Calculated properties

formula  symmetry  theory  result
LaNi2GaSn  P4/nmm  r²SCAN  resistivity times mean free path along worst axis 19.0 ×10⁻¹⁶ Ω m²
Au4SnSb3  Imm2  r²SCAN  resistivity times mean free path along worst axis 15.4 ×10⁻¹⁶ Ω m²
tetragonal Er1 Zn12  I4/mmm  r²SCAN  resistivity times mean free path along worst axis 20.0 ×10⁻¹⁶ Ω m²
LaCoGe3  I4mm  r²SCAN  resistivity times mean free path along worst axis 23.4 ×10⁻¹⁶ Ω m²
Sr2Pt4Zn3Ge  P-4m2  r²SCAN  resistivity times mean free path along worst axis 38.0 ×10⁻¹⁶ Ω m²
Mn3PdP2  Pmc21  r²SCAN  resistivity times mean free path along worst axis 438 ×10⁻¹⁶ Ω m²; spin polarisation of current 77 %
rhombohedral Al4 Ir2 Ni1 Y1  R-3m  r²SCAN  resistivity times mean free path along worst axis 22.6 ×10⁻¹⁶ Ω m²
Fe4RhAl5  Pmmm  r²SCAN  resistivity times mean free path along worst axis 45.8 ×10⁻¹⁶ Ω m²
TiCo6Ge6  P6/mmm  r²SCAN  resistivity times mean free path along worst axis 44.7 ×10⁻¹⁶ Ω m²
orthorhombic B3 Be1 Mo4  Pmm2  r²SCAN  resistivity times mean free path along worst axis 12.4 ×10⁻¹⁶ Ω m²
tetragonal Pd5 Pt3  I-4m2  r²SCAN  resistivity times mean free path along worst axis 7.09 ×10⁻¹⁶ Ω m²; spin polarisation of current 1 %
hexagonal Al1 Ge1 N2 Sc4  P-6m2  r²SCAN  resistivity times mean free path along worst axis 92.6 ×10⁻¹⁶ Ω m²
tetragonal Mg1 Pd2 Y2  P4/mbm  r²SCAN  resistivity times mean free path along worst axis 17.2 ×10⁻¹⁶ Ω m²
orthorhombic Hf2 Ni4 Sc1 Si4  Immm  r²SCAN  resistivity times mean free path along worst axis 30.4 ×10⁻¹⁶ Ω m²
orthorhombic Cu2 Sc2 Sn1  Cmmm  r²SCAN  resistivity times mean free path along worst axis 18.6 ×10⁻¹⁶ Ω m²
hexagonal Ag2 La1  P6/mmm  r²SCAN  resistivity times mean free path along worst axis 17.7 ×10⁻¹⁶ Ω m²